DFT results

r²SCAN+rVV10 run on Mg4TeSe2S [P-4m2] finished: r.m.s. amplitude of thermal vibration of Mg along the c-axis at T = 298 K = 0.128 Å, u_rms of Mg perpendicular to c at 298 K = 0.123 Å, r.m.s. amplitude of thermal vibration of Te along the c-axis at T = 298 K = 0.120 Å, u_rms of Te perpendicular to c at 298 K = 0.124 Å, r.m.s. amplitude of thermal vibration of Se along the c-axis at T = 298 K = 0.119 Å, u_rms of Se perpendicular to c at 298 K = 0.113 Å
r²SCAN+rVV10 run on Cd2GeSiAs4 [I-4] finished: r.m.s. amplitude of thermal vibration of Cd along the c-axis at T = 298 K = 0.132 Å, u_rms of Cd perpendicular to c at 298 K = 0.124 Å, r.m.s. amplitude of thermal vibration of Ge along the c-axis at T = 298 K = 0.093 Å, u_rms of Ge perpendicular to c at 298 K = 0.096 Å, r.m.s. amplitude of thermal vibration of Si along the c-axis at T = 298 K = 0.091 Å, u_rms of Si perpendicular to c at 298 K = 0.094 Å
r²SCAN+rVV10 run on Sr5MnS6 [C2/m] finished: u_rms(Sr) along a at 298 K = 0.093 Å, root-mean-square displacement of strontium atoms along b at 298 K = 0.092 Å, r.m.s. amplitude of thermal vibration of Sr along the c-axis at T = 298 K = 0.093 Å, u_rms(Mn) along a at 298 K = 0.163 Å, root-mean-square displacement of manganese atoms along b at 298 K = 0.178 Å, r.m.s. amplitude of thermal vibration of Mn along the c-axis at T = 298 K = 0.167 Å
r2SCAN meta-GGA run on Cu6GeWS8 [P63mc] finished: r.m.s. amplitude of thermal vibration of S along the c-axis at T = 298 K = 0.092 Å, u_rms of S perpendicular to c at 298 K = 0.095 Å
r2SCAN meta-GGA run on Ag2MnSnS4 [I-42m] finished: r.m.s. amplitude of thermal vibration of S along the c-axis at T = 298 K = 0.127 Å, u_rms of S perpendicular to c at 298 K = 0.135 Å
r²SCAN+U run on MgNiF5 [P21/c] finished: u_rms(Mg) along a at 298 K = 0.081 Å, root-mean-square displacement of magnesium atoms along b at 298 K = 0.079 Å, r.m.s. amplitude of thermal vibration of Mg along the c-axis at T = 298 K = 0.099 Å, u_rms(Ni) along a at 298 K = 0.069 Å, root-mean-square displacement of nickel atoms along b at 298 K = 0.066 Å, r.m.s. amplitude of thermal vibration of Ni along the c-axis at T = 298 K = 0.073 Å
r2SCAN meta-GGA run on Hf7TiO16 [P1] finished: u_rms(Hf) along a at 298 K = 0.055 Å, root-mean-square displacement of hafnium atoms along b at 298 K = 0.055 Å, r.m.s. amplitude of thermal vibration of Hf along the c-axis at T = 298 K = 0.055 Å, u_rms(Ti) along a at 298 K = 0.059 Å, root-mean-square displacement of titanium atoms along b at 298 K = 0.077 Å, r.m.s. amplitude of thermal vibration of Ti along the c-axis at T = 298 K = 0.057 Å
r²SCAN+rVV10 run on Sb4Se3S3 [Pmc21] finished: u_rms(Sb) along a at 298 K = 0.118 Å, root-mean-square displacement of antimony atoms along b at 298 K = 0.146 Å, r.m.s. amplitude of thermal vibration of Sb along the c-axis at T = 298 K = 0.126 Å, u_rms(Se) along a at 298 K = 0.107 Å, root-mean-square displacement of selenium atoms along b at 298 K = 0.119 Å, r.m.s. amplitude of thermal vibration of Se along the c-axis at T = 298 K = 0.117 Å
r2SCAN meta-GGA run on Ti2Cu [I4/mmm] finished: r.m.s. amplitude of thermal vibration of Ti along the c-axis at T = 298 K = 0.076 Å, u_rms of Ti perpendicular to c at 298 K = 0.069 Å, r.m.s. amplitude of thermal vibration of Cu along the c-axis at T = 298 K = 0.100 Å, u_rms of Cu perpendicular to c at 298 K = 0.099 Å
r2SCAN meta-GGA run on yttrium niobate (YNbO4) [P2/c] finished: u_rms(O) along a at 298 K = 0.076 Å, root-mean-square displacement of oxygen atoms along b at 298 K = 0.078 Å, r.m.s. amplitude of thermal vibration of O along the c-axis at T = 298 K = 0.079 Å
r2SCAN meta-GGA run on Hf2FeNiBi2 [I-42d] finished: r.m.s. amplitude of thermal vibration of Bi along the c-axis at T = 298 K = 0.065 Å, u_rms of Bi perpendicular to c at 298 K = 0.065 Å
r²SCAN+U run on FeSc2VO6 [P1] finished: u_rms(V) along a at 298 K = 0.063 Å, root-mean-square displacement of vanadium atoms along b at 298 K = 0.063 Å, r.m.s. amplitude of thermal vibration of V along the c-axis at T = 298 K = 0.065 Å, u_rms(O) along a at 298 K = 0.072 Å, root-mean-square displacement of oxygen atoms along b at 298 K = 0.075 Å, r.m.s. amplitude of thermal vibration of O along the c-axis at T = 298 K = 0.078 Å